DFT results

rhombohedral BiO₆ScY₂ (#146)
functional: PBEsol
unit cell volume (hexagonal axes, Z = 3): 421.8 Å³

rhombohedral CoF₆Zn (#148)
functional: r²SCAN+U
unit-cell volume (hexagonal axes, 24 atoms): 270.0 Å³
volume per atom: 11.25 Å³

trigonal BaMg₂P₂ (#164)
functional: HSE06
cell volume (5 atoms): 124.9 Å³
volume per atom: 24.99 Å³

HfTaGe (Pnma)
functional: BEEF-vdW
conventional cell volume: 220.1 Å³
number of atoms in the cell: 12

tetragonal Mg₃PtSc₄ (#123)
functional: r2SCAN
unit cell volume (8 atoms): 173.1 Å³

monoclinic AlGa₂InSb₄ (#6)
functional: LDA
conventional cell volume: 234.5 Å³
number of formula units Z: 1

cubic InN₄Zr₃ (#221)
functional: PBEsol
volume of the conventional unit cell: 97.19 Å³
number of atoms in the cell: 8
volume per atom: 12.15 Å³

Pt13As2S24 (C2/m)
functional: r2SCAN
volume of the conventional unit cell (78 atoms): 1582 Å³

trigonal AlBa₂Cr₂F₁₁ (#145)
functional: r²SCAN+U
volume of the unit cell (Z = 3): 673.4 Å³

LaNi4Si (Cmmm)
functional: r2SCAN
unit cell volume: 169.6 Å³
number of formula units Z: 2
volume per atom: 14.13 Å³

tetragonal Nb₂Ru₃Ti (#123)
functional: r²SCAN+rVV10
conventional cell volume (Z = 1): 91.06 Å³
volume per atom: 15.18 Å³

TaNbCu3Ru3 (P4mm)
functional: PET-OMAD-S (machine-learned potential)
volume of the unit cell (8 atoms): 109.7 Å³
volume per atom: 13.72 Å³

tetragonal Nb₃Os (#123)
functional: r2SCAN
volume of the conventional unit cell (Z = 1): 67.12 Å³

monoclinic Ca₂N₂O₁₁Ti₆ (#8)
functional: r2SCAN
unit cell volume: 515.3 Å³
number of formula units Z: 2
volume per atom: 12.27 Å³

trigonal SSeSi (#156)
functional: LDA
unit cell volume: 57.29 Å³
number of formula units Z: 1

Nb2WV3C3 (R3)
functional: r2SCAN
unit cell volume (hexagonal axes): 329.1 Å³
number of atoms in the cell: 27
volume per atom: 12.19 Å³

tetragonal Al₄V₅ (#139)
functional: r2SCAN
unit-cell volume: 255.6 Å³
number of formula units Z: 2

RbLiF2 (C2/c)
functional: PBEsol
conventional cell volume: 496.8 Å³
number of formula units Z: 8

rhombohedral CHfNTa (#160)
functional: PBEsol
unit-cell volume (hexagonal axes, Z = 3): 134.7 Å³
volume per atom: 11.22 Å³

beta-magnesium arsenide (#164)
functional: PBEsol
cell volume: 105.1 Å³
number of formula units Z: 1

tetragonal AmBa₂O₆Zr (#123)
functional: r2SCAN
volume of the conventional unit cell: 159.3 Å³
number of formula units Z: 1

tetragonal InLiS₄Zn₂ (#121)
functional: r2SCAN
cell volume V: 335.7 Å³
number of atoms in the cell: 16

galena (lead(II) sulfide)
functional: PET-OMat-S (machine-learned potential)
conventional cell volume: 216.4 Å³
number of atoms in the cell: 8

K4La3PuO8 (R-3m)
functional: r²SCAN+U
unit cell volume (hexagonal axes): 878.9 Å³
number of formula units Z: 3
volume per atom: 18.31 Å³

rhombohedral CdCuLaPd (#160)
functional: r²SCAN+SOC
unit cell volume (hexagonal axes): 259.1 Å³
number of formula units Z: 3
volume per atom: 21.59 Å³

BaAl2TeO6 (C2/c)
functional: r2SCAN
unit cell volume (Z = 4): 597.2 Å³
volume per atom: 14.93 Å³

Cu3Au-type InPt₃
functional: PET-OMAD-S (machine-learned potential)
conventional cell volume (4 atoms): 63.59 Å³
volume per atom: 15.90 Å³

rhombohedral AgGaMg₂ (#160)
functional: LDA
cell volume V (hexagonal axes): 219.1 Å³
number of formula units Z: 3
volume per atom: 18.26 Å³

trigonal Ge₅Si (#156)
functional: PBE
unit cell volume: 140.7 Å³
number of formula units Z: 1
volume per atom: 23.45 Å³

tetragonal BaCuFSe (#129)
functional: PET-OMAD-S (machine-learned potential)
volume of the unit cell: 157.7 Å³
number of atoms in the cell: 8

hexagonal BaNbO₃ (#194)
functional: r²SCAN+rVV10
volume of the unit cell (30 atoms): 421.2 Å³

rhombohedral K₂LiP (#160)
functional: PET-MAD-S 1.6 (machine-learned potential)
remark: doubtful: it relaxed to a cell whose proportions differ from the given one's by over 8%
unit cell volume (hexagonal axes): 343.8 Å³
number of atoms in the cell: 12